Simulation summary

Crystal & Space group & Case & Functional & Remark & Result \\
\hline
SZn & No. 156 & holes & r2SCAN + SOC & - & Seebeck coefficient at 300 K and a carrier concentration of 1e+18 cm⁻³ 550 μV/K; Seebeck coefficient at 300 K and a carrier concentration of 1e+19 cm⁻³ 354 μV/K; Seebeck coefficient at 300 K and a carrier concentration of 1e+20 cm⁻³ 178 μV/K; Seebeck coefficient at 300 K and a carrier concentration of 1e+21 cm⁻³ 66 μV/K \\
NbP & No. 109 & holes & HSE06 + SOC & - & Seebeck coefficient at 300 K and a carrier concentration of 1e+18 cm⁻³ -18 μV/K; Seebeck coefficient at 300 K and a carrier concentration of 1e+19 cm⁻³ -11 μV/K; Seebeck coefficient at 300 K and a carrier concentration of 1e+20 cm⁻³ 52 μV/K; Seebeck coefficient at 300 K and a carrier concentration of 1e+21 cm⁻³ 29 μV/K \\
PScSe$_{4}$ & No. 2 & electron transport & HSE06 + SOC & - & Seebeck coefficient at 300 K and a carrier concentration of 1e+18 cm⁻³ -527 μV/K; Seebeck coefficient at 300 K and a carrier concentration of 1e+19 cm⁻³ -330 μV/K; Seebeck coefficient at 300 K and a carrier concentration of 1e+20 cm⁻³ -143 μV/K; Seebeck coefficient at 300 K and a carrier concentration of 1e+21 cm⁻³ -27 μV/K \\
normal spinel Al$_{2}$MgO$_{4}$ & - & holes & r2SCAN + SOC & - & Seebeck coefficient at 300 K and a carrier concentration of 1e+18 cm⁻³ 821 μV/K; Seebeck coefficient at 300 K and a carrier concentration of 1e+19 cm⁻³ 623 μV/K; Seebeck coefficient at 300 K and a carrier concentration of 1e+20 cm⁻³ 424 μV/K; Seebeck coefficient at 300 K and a carrier concentration of 1e+21 cm⁻³ 228 μV/K \\
AgCdGaTe$_{3}$ & No. 8 & electron transport & HSE06 + SOC & - & Seebeck coefficient at 300 K and a carrier concentration of 1e+18 cm⁻³ -199 μV/K; Seebeck coefficient at 300 K and a carrier concentration of 1e+19 cm⁻³ -70 μV/K; Seebeck coefficient at 300 K and a carrier concentration of 1e+20 cm⁻³ -61 μV/K \\
AgBiS$_{4}$Zr & No. 74 & holes & HSE06 + SOC & - & Seebeck coefficient at 300 K and a carrier concentration of 1e+18 cm⁻³ 504 μV/K; Seebeck coefficient at 300 K and a carrier concentration of 1e+19 cm⁻³ 311 μV/K; Seebeck coefficient at 300 K and a carrier concentration of 1e+20 cm⁻³ 143 μV/K; Seebeck coefficient at 300 K and a carrier concentration of 1e+21 cm⁻³ 35 μV/K \\
C2H10Ce2F10N2 & C2/c & holes & r2SCAN + SOC & The holes are so heavy that they may hop rather than move in bands, which the calculation assumes & Seebeck coefficient at 300 K and a carrier concentration of 1e+18 cm⁻³ 762 μV/K; Seebeck coefficient at 300 K and a carrier concentration of 1e+19 cm⁻³ 564 μV/K; Seebeck coefficient at 300 K and a carrier concentration of 1e+20 cm⁻³ 366 μV/K; Seebeck coefficient at 300 K and a carrier concentration of 1e+21 cm⁻³ 170 μV/K \\
Ba6Mg7F26 & Immm & holes & r2SCAN + SOC & The holes are so heavy that they may hop rather than move in bands, which the calculation assumes & Seebeck coefficient at 300 K and a carrier concentration of 1e+18 cm⁻³ 710 μV/K; Seebeck coefficient at 300 K and a carrier concentration of 1e+19 cm⁻³ 512 μV/K; Seebeck coefficient at 300 K and a carrier concentration of 1e+20 cm⁻³ 313 μV/K; Seebeck coefficient at 300 K and a carrier concentration of 1e+21 cm⁻³ 108 μV/K \\
ordered In$_{0.5}$Al$_{0.5}$P & No. 122 & holes & HSE06 + SOC & - & Seebeck coefficient at 300 K and a carrier concentration of 1e+18 cm⁻³ 540 μV/K; Seebeck coefficient at 300 K and a carrier concentration of 1e+19 cm⁻³ 346 μV/K; Seebeck coefficient at 300 K and a carrier concentration of 1e+20 cm⁻³ 176 μV/K; Seebeck coefficient at 300 K and a carrier concentration of 1e+21 cm⁻³ 58 μV/K \\
AgAlSTe & No. 24 & electron transport & HSE06 + SOC & - & Seebeck coefficient at 300 K and a carrier concentration of 1e+18 cm⁻³ -303 μV/K; Seebeck coefficient at 300 K and a carrier concentration of 1e+19 cm⁻³ -128 μV/K; Seebeck coefficient at 300 K and a carrier concentration of 1e+20 cm⁻³ -35 μV/K \\
C$_{11}$H$_{8}$Cl$_{2}$N$_{2}$OZn & No. 15 & holes & r2SCAN + SOC & - & Seebeck coefficient at 300 K and a carrier concentration of 1e+18 cm⁻³ 645 μV/K; Seebeck coefficient at 300 K and a carrier concentration of 1e+19 cm⁻³ 447 μV/K; Seebeck coefficient at 300 K and a carrier concentration of 1e+20 cm⁻³ 251 μV/K; Seebeck coefficient at 300 K and a carrier concentration of 1e+21 cm⁻³ 59 μV/K \\
rocksalt MgSe & No. 225 & electron transport & HSE06 + SOC & - & Seebeck coefficient at 300 K and a carrier concentration of 1e+18 cm⁻³ -431 μV/K; Seebeck coefficient at 300 K and a carrier concentration of 1e+19 cm⁻³ -238 μV/K; Seebeck coefficient at 300 K and a carrier concentration of 1e+20 cm⁻³ -83 μV/K \\